First-principles data

We ran DFT (r2SCAN) on Ir3 La2 Sn4 Zn1 in P-4m2, No. 115 and found that its plasma frequency is 3.82 eV, its rms Fermi velocity ⟨v_F²⟩^(1/2) is 4.66 ×10⁵ m/s, its ρ·λ is 16.7 ×10⁻¹⁶ Ω m², its smallest principal plasma frequency is 2.03 eV, its ωp,max is 4.46 eV and its ρλ product along the best axis is 12.7 ×10⁻¹⁶ Ω m².
When La8 Sn5 Te1 in I-4, No. 82 is calculated with DFT (r2SCAN), the plasma frequency is 1.39 eV, the rms Fermi velocity ⟨v_F²⟩^(1/2) is 1.97 ×10⁵ m/s, the ρ·λ is 54.0 ×10⁻¹⁶ Ω m², the smallest principal plasma frequency is 1.36 eV, the ωp,max is 1.45 eV and the ρλ product along the best axis is 49.9 ×10⁻¹⁶ Ω m².
When Ag1 Au2 Cu5 in Pbam, No. 55 is calculated with DFT (r2SCAN), the plasma frequency is 7.35 eV, the rms Fermi velocity ⟨v_F²⟩^(1/2) is 10.3 ×10⁵ m/s, the ρ·λ is 9.86 ×10⁻¹⁶ Ω m², the smallest principal plasma frequency is 7.14 eV, the ωp,max is 7.52 eV and the ρλ product along the best axis is 9.55 ×10⁻¹⁶ Ω m².
When Cu1 In1 Pd1 Pt1 in Pmmm, No. 47 is calculated with DFT (r2SCAN), the plasma frequency is 5.11 eV, the rms Fermi velocity ⟨v_F²⟩^(1/2) is 8.47 ×10⁵ m/s, the ρ·λ is 17.1 ×10⁻¹⁶ Ω m², the smallest principal plasma frequency is 4.21 eV, the ωp,max is 6.23 eV and the ρλ product along the best axis is 11.9 ×10⁻¹⁶ Ω m².